Computed values

r2SCAN run on wurtzite CdSe (P63mc) finished: unit cell volume (Z = 2) = 115.7 Å³
r2SCAN+rVV10 run on Na2Mg5In3 (No. 139) finished: unit cell volume = 505.8 Å³, number of formula units Z = 2
PBEsol run on HfTiN2 (No. 187) finished: unit cell volume (4 atoms) = 41.57 Å³
PBEsol run on CuAu-ordered AlInAs2 (No. 115) finished: unit cell volume = 101.6 Å³, number of formula units Z = 1, volume per atom = 25.39 Å³
PBEsol run on SmAg2Zn (C2/c) finished: unit cell volume (Z = 4) = 327.5 Å³, volume per atom = 20.47 Å³
LDA run on GdSi (No. 62) finished: unit cell volume (8 atoms) = 168.1 Å³
r2SCAN run on Cd5S3Se2 (No. 8) finished: unit cell volume = 535.6 Å³, number of atoms in the cell = 20
OFR2 run on LaTaNbIr2 (No. 22) finished: unit cell volume (20 atoms) = 418.2 Å³
rev-vdW-DF2 run on ZnSc2Se4 (R3m) finished: unit cell volume (hexagonal axes) = 532.4 Å³, number of formula units Z = 3
LAK run on CsSrH3 (No. 221) finished: unit cell volume (Z = 1) = 115.7 Å³
r2SCAN+D3(BJ) run on LaScBr4Cl2 (No. 6) finished: unit cell volume = 234.3 Å³, number of atoms in the cell = 8
r2SCAN run on UPd2Ga (Pnma) finished: unit cell volume (16 atoms) = 301.0 Å³, volume per atom = 18.81 Å³